DFT results

F6 Tl1 V1 (R$\bar{3}$m) by HSE06 -> cell volume V (hexagonal axes) 406.4 Å³, number of atoms in the cell 24
Cd1 Zr1 (Cmcm) by GGA-PBEsol -> unit cell volume 173.5 Å³, number of atoms in the cell 8
Ac2 H4 Se1 (R$\bar{3}$m) by HSE06 -> volume of the unit cell (hexagonal axes) 360.7 Å³, number of atoms in the cell 21
CdNi(CN)2 (P31m) by r²SCAN+rVV10 -> cell volume V 243.9 Å³, number of atoms in the cell 18
Se1 Zn1 by GGA-PBE -> unit cell volume 189.0 Å³, number of atoms in the cell 8
Hf2 Rh3 Sc1 (P4/mmm) by r²SCAN+SOC -> volume of the unit cell 102.3 Å³, number of atoms in the cell 6
Ru1 Ti3 (Cmcm) by HSE06 -> cell volume 248.7 Å³, number of formula units Z 4, volume per atom 15.55 Å³
Cu2Ni2AgAuIn4 (Cm) by HSE06 -> cell volume (20 atoms) 352.9 Å³
PdSn2 (I41/acd) by r²SCANh -> conventional cell volume (48 atoms) 1037 Å³
Hf15 O32 Ta1 (P1) by r²SCAN0 -> cell volume V 546.7 Å³, number of formula units Z 1
Au1 Cs3 K2 P2 (R$\bar{3}$m) by GGA-PBEsol -> volume of the conventional unit cell (hexagonal axes, 24 atoms) 802.2 Å³
Bi1 F1 Nb2 O6 (Imma) by r²SCAN+rVV10 -> unit cell volume (Z = 4) 568.0 Å³
In4AlSb5 (R3m) by GGA-PBE -> unit cell volume (hexagonal axes) 1056 Å³, number of atoms in the cell 30
Pd6 Sn1 Ta1 (P4/mmm) by MACE-MPA-0 (machine-learned potential) -> conventional cell volume (8 atoms) 128.7 Å³
Be3 Mg1 N8 Si4 (P2$_1$) by r²SCAN -> unit cell volume (Z = 2) 283.8 Å³
Li1 Np1 O6 V1 (P$\bar{1}$) by r²SCAN -> unit cell volume (Z = 2) 260.3 Å³, volume per atom 14.46 Å³
anti-CdI2-type Ag$_2$O by LDA -> volume of the unit cell (Z = 1) 39.16 Å³
As6 Gd3 Pd20 (Fm$\bar{3}$m) by PBE+U -> volume of the conventional unit cell 1993 Å³, number of atoms in the cell 116, volume per atom 17.18 Å³
Ga2 S3 (C2/m) by rVV10 -> unit cell volume (20 atoms) 463.2 Å³, volume per atom 23.16 Å³
Mo1 S1 Te1 (R3m) by PET-OMAD-S (machine-learned potential) -> volume of the conventional unit cell (hexagonal axes, Z = 3) 183.2 Å³
Se1 Te1 Zr1 (I2$_1$2$_1$2$_1$) by GGA-PBEsol -> cell volume V (12 atoms) 410.7 Å³
orthorhombic CaSnO$_3$ by r²SCAN+rVV10 -> cell volume V 245.4 Å³, number of atoms in the cell 20, volume per atom 12.27 Å³
Li4Zr3S8 (P4132) by r²SCAN -> cell volume (60 atoms) 1160 Å³
Zr2Pt6B (Fm-3m) by HSE06 -> volume of the conventional unit cell (36 atoms) 560.9 Å³